Computed values

Calculations on γ-manganese monosulfide with HSE06 (remark: not the ground state) yield a net magnetic moment of 5.00 μB per formula unit.
With PBE+U, we obtain for FeK6Si2O8 (#2) (remark: another spin order may be lower) a net magnetic moment of 3.99 μB per formula unit.
With r2SCAN, we obtain for ZnZr3 (#221) a net magnetic moment of 0.00 μB per formula unit.
With r2SCAN, we obtain for LiK5Sb2 (#194) a net magnetic moment of 0.00 μB per formula unit.
With PBE, we obtain for Cd2PtBa (#63) a net magnetic moment of 0.00 μB per formula unit.
Calculations on PtSrAs (#194) with r2SCAN yield a net magnetic moment of 0.00 μB per formula unit.
With HSE03, we obtain for Ge2V2Te5 (#164) (remark: another spin order may be lower) a net magnetic moment of 4.08 μB per formula unit.
With r2SCAN, we obtain for Ga5SbAs4 (#82) a net magnetic moment of 0.00 μB per formula unit.
With r2SCANh, we obtain for IrTi7LaSr15O32 (#6) a net magnetic moment of 0.00 μB per formula unit.
Calculations on Fe8Zr3Mg (#160) with r2SCAN yield a net magnetic moment of 14.36 μB per formula unit.
With PBEsol, we obtain for Pt7Co2 (#162) a net magnetic moment of 5.94 μB per formula unit.
With HSE06, we obtain for Mn4Mg4Si3Ge (#107) (remark: not the ground state) a net magnetic moment of 16.31 μB per formula unit.